[r2SCAN+rVV10] orthorhombic Rb3ZnBr5 (Pnma): elastic constant C11 = 24.0 GPa, elastic constant C12 = 12.9 GPa, elastic constant C13 = 10.5 GPa, elastic constant C22 = 35.9 GPa, elastic constant C23 = 9.2 GPa, elastic constant C33 = 22.7 GPa
[r2SCAN] orthorhombic YRhSi2 (Cmcm): elastic constant C11 = 174 GPa, elastic constant C12 = 91.6 GPa, elastic constant C13 = 93.4 GPa, elastic constant C22 = 220 GPa, elastic constant C23 = 133 GPa, elastic constant C33 = 183 GPa
[r2SCAN+rVV10] C14H32I4P2Se2 (P-1): elastic constant C24 = -0.1 GPa, elastic constant C25 = -0.1 GPa, elastic constant C26 = -0.2 GPa, elastic constant C34 = 0.5 GPa, elastic constant C35 = 2.6 GPa, elastic constant C36 = -2.5 GPa
[r2SCAN] monoclinic Y2AgSi2 (C2/m): elastic constant C44 = 66.9 GPa, elastic constant C55 = 65.5 GPa, elastic constant C66 = 73.2 GPa, elastic constant C15 = -2.8 GPa, elastic constant C25 = 5.3 GPa, elastic constant C35 = 3.2 GPa
[r2SCAN+rVV10] SbBO3 (P-1): elastic constant C24 = 9.4 GPa, elastic constant C25 = 6.3 GPa, elastic constant C26 = -21.0 GPa, elastic constant C34 = -3.6 GPa, elastic constant C35 = -8.1 GPa, elastic constant C36 = -0.8 GPa
[r2SCAN] tetragonal CaCoRuB2 (I-4m2): elastic constant C11 = 198 GPa, elastic constant C12 = 43.6 GPa, elastic constant C13 = 49.5 GPa, elastic constant C33 = 133 GPa, elastic constant C44 = 28.2 GPa, elastic constant C66 = 127 GPa
[r2SCAN] monoclinic Sc2MnFeGe2C (Cm): elastic constant C44 = 103 GPa, elastic constant C55 = 66.7 GPa, elastic constant C66 = 64.7 GPa, elastic constant C15 = 13.5 GPa, elastic constant C25 = 0.9 GPa, elastic constant C35 = 1.8 GPa
[r2SCAN] rhombohedral CsCa(NO2)3 (R3): elastic constant C15 = 0.4 GPa
[r2SCAN] orthorhombic ZnBeSe2 (Pmc21): elastic constant C11 = 125 GPa, elastic constant C12 = 48.1 GPa, elastic constant C13 = 33.6 GPa, elastic constant C22 = 131 GPa, elastic constant C23 = 36.4 GPa, elastic constant C33 = 154 GPa
[r2SCAN] monoclinic Ca3Au2Zn4 (C2/m): elastic constant C44 = 21.8 GPa, elastic constant C55 = 18.8 GPa, elastic constant C66 = 21.7 GPa, elastic constant C15 = -12.0 GPa, elastic constant C25 = -14.7 GPa, elastic constant C35 = -13.0 GPa
[r2SCAN] orthorhombic Nb2WAu (Cmmm): elastic constant C44 = 32.8 GPa, elastic constant C55 = 48.5 GPa, elastic constant C66 = 97.7 GPa
[r2SCAN+rVV10] orthorhombic BaLaNiS3 (Cmcm): elastic constant C44 = 6.6 GPa, elastic constant C55 = 34.8 GPa, elastic constant C66 = 41.5 GPa